Calculated properties

Within DFT-r2SCAN, Ni2HfSi (P63/mmc) is found to have an imaginary part of the interband dielectric function at 3 eV of 12 and an imaginary part of the interband dielectric function at 5 eV of 11.

Within DFT-r2SCAN, Dy(SeO3)Cl (Pnma) is found to have an elastic stiffness constant C11 of 37.8 GPa, an elastic stiffness constant C12 of 12.3 GPa, an elastic stiffness constant C13 of 39.2 GPa, an elastic stiffness constant C22 of 173 GPa, an elastic stiffness constant C23 of 27.3 GPa and an elastic stiffness constant C33 of 118 GPa.

Within DFT-r2SCAN, Li2ZnSiSe4 (I-4) is found to have an E_above_hull of 0.0 meV per atom, a cohesive energy of 3.42 eV atom⁻¹ and a crystal density of 3.86 g cm⁻³.

Within DFT-r2SCAN, Y2Ag2In (P4/mbm) is found to have a magnitude of the In quadrupole coupling constant of 161 MHz and an In NQR frequency ν_NQR (highest line) of 26.8 MHz.

Sc4GeCBi (Cmcm) was studied in DFT-r2SCAN, where its lightness (L*) equals 72, its a* coordinate in CIELAB color space equals -1, its CIELAB b* equals 3 and its chroma C* equals 3.

RbCrGeSe3 (P2_1/m) was studied in r²SCAN+rVV10 shifted to the HSE06 gap, where its n(589 nm) at 17° from c equals 2.83, its 589 nm refractive index along an indicatrix axis inclined at 39° to a equals 3.17 and its refractive index nb at 589 nm equals 4.17.

Within DFT-r2SCAN, Nb5W4Mo (P4/mmm) is found to have a bulk modulus K of 240 GPa.

Within r²SCAN+rVV10, InCl2F (Immm) is found to have an E_above_hull of 4 meV per atom, a cohesive energy of 3.46 eV atom⁻¹ and a crystal density of 3.84 g cm⁻³.

La2N2Se (C2/c) (T/K = 300) was studied in DFT-r2SCAN, where its κL along a in a single 100 nm grain equals 2.2 W/mK, its b-axis κph within one 100 nm crystallite equals 2.5 W/mK and its phonon thermal conductivity in the c direction inside one 100 nm grain equals 2.3 W/mK.

Within DFT-PBEsol, UAl2 (Fd-3m) is found to have a volume of 18.4 Å3/atom.

Within r²SCAN+rVV10, NpS2Br2 (C2/m) is found to have a smallest sulfur–sulfur separation d_min of 2.05 Å, a Np–S nearest-neighbor distance of 2.76 Å and a Np–Br nearest-neighbor distance of 2.86 Å.

Within DFT-r2SCAN, orthorhombic MoGe2 is found to have an imaginary part of the interband dielectric function at 3 eV of 22 and an imaginary part of the interband dielectric function at 5 eV of 23.

Within r²SCAN with HSE06 band edges, an O vacancy in Ag3BiO3 (I4_1) (at (0.04, 0.91, 0.66) on the 8b Wyckoff position) (remark: further charges may be stable) is found to have a zero-phonon energy for electron capture at a centre of charge +1 of 1.55 eV, a Franck–Condon shift for electron capture at charge +1 of 0.33 eV, a mean phonon energy of the q → q − 1 electron-capture transition with q = +1 of 37 meV, a classical barrier for electron capture by multiphonon emission at a center of charge +1 of 1.13 eV, a luminescence band maximum for radiative capture of an electron by the defect with charge +1 of 1.22 eV and a FWHM at room temperature of the luminescence from electron capture by a centre of charge +1 of 0.33 eV.

BaZn3Al2 (Cmmm) was studied in DFT-r2SCAN, where its crystal density equals 5.28 g cm⁻³, its cohesive energy equals 2.50 eV atom⁻¹ and its N(EF) equals 0.272 per eV per atom.

Within DFT-r2SCAN, SrNbF6 (C2) is found to have a slope of Eg versus pressure of 61.4 meV/GPa, a calculated change in band gap per unit volumetric strain of -0.68 eV, a calculated derivative of the smallest direct gap with respect to ln V of -0.74 eV, a d ln M/d ln V of 0.06 and a bulk modulus of elasticity of 11.1 GPa.

Within optB86b-vdW, Ba3Sc2O6 (I4/mmm) is found to have a formation energy from the elements of -3.28 eV atom⁻¹.

Within BEEF-vdW, the (110) surface of Ba8Pt3Pd2 (C2/m) (22.9 Å film) (remark: doubtful: the differences between the cells may be largely numerical noise or rounding) is found to have a WF of 2.53 eV.

Within DFT-r2SCAN, K2Mo2O7 (P-1) (T/K = 300) is found to have a κL along a in a single 100 nm grain of 0.67 W/mK, a b-axis κph within one 100 nm crystallite of 1.1 W/mK and a phonon thermal conductivity in the c direction inside one 100 nm grain of 0.75 W/mK.

Within GAM, 2H delafossite AgAlO2 ((11-20) plane strained biaxially by +1.5%, remaining dimensions unchanged) is found to have an elastic strain energy of 5.599 meV per atom and an average of the two in-plane principal stresses (tension taken as positive) of 5.054 GPa.

Within GFN1-xTB (tight binding), BeCu2I4 (I-42m) (remark: without LO-TO splitting) is found to have a highest Γ-point phonon frequency of 528 cm^-1.

Within DFT-r2SCAN, Re2Co21B6 (Fm-3m) is found to have a 450 nm reflectance of 55 %, a 550 nm reflectance of 59 %, a 633 nm reflectance of 61 % and a 650 nm reflectance of 61 %.

Within DFT-r2SCAN, IrS2 (Pnma) (T/K = 600) is found to have a cubic anharmonic force as a percentage of the harmonic force at classical thermal displacements of 16, a percent 4-phonon contribution to τ⁻¹ of heat-carrying phonons of 5 and a 100 × κC/(κP + κC) of 2.

Ta3AlC (Cmcm) was studied in DFT-r2SCAN, where its elastic shear modulus equals 110 GPa, its E-modulus equals 284 GPa, its Poisson's ratio σ equals 0.29, its crystal density equals 13.1 g cm⁻³, its bulk modulus of elasticity equals 218 GPa and its elastic anisotropy index Aᵁ equals 0.80.

Cs3ZnCl5 (I4/mcm) was studied in r²SCAN+rVV10, where its B/G ratio equals 1.74, its compressional wave velocity equals 2.87 km s⁻¹, its shear wave velocity equals 1.64 km s⁻¹, its mean sound speed equals 1.82 km s⁻¹, its Debye temperature θD equals 169 K and its amorphous limit of the lattice thermal conductivity equals 0.33 W/mK.